NaTiCl2F2 (space group C2/c); r2SCAN+U shifted to the HSE06 gap; static refractive index n(0): 1.64; optical permittivity ε_opt: 2.70; optical constant n at 589 nm: 1.67; static electronic birefringence: 0.060; Δn(589 nm): 0.072; Abbe number (ν_d): 33
RuAgNa2F8 (space group No. 65); r2SCAN shifted to the HSE06 gap; static refractive index n(0): 2.22; optical permittivity ε_opt: 4.91; optical constant n at 589 nm: 1.54; static electronic birefringence: 1.505; Δn(589 nm): 2.956; direct absorption onset at α = 1 μm⁻¹: 1.39 eV